Simulation summary

Task: estimate the r2SCAN with spin–orbit coupling result for CsRbPbBr4 in I4mm.
Answer: valence-band spin-splitting energy 5 meV, valence-band spin-splitting coefficient α 0.30 eV Å, spin splitting of the conduction band 9 meV and spin-splitting parameter α of the conduction band 0.59 eV Å

Task: estimate the r2SCAN with spin–orbit coupling result for C6H5BrN2 in P21/c.
Answer: valence-band spin-splitting energy 0.00 meV, valence-band spin-splitting coefficient α 0.00 eV Å, spin splitting of the conduction band 0.00 meV and spin-splitting parameter α of the conduction band 0.00 eV Å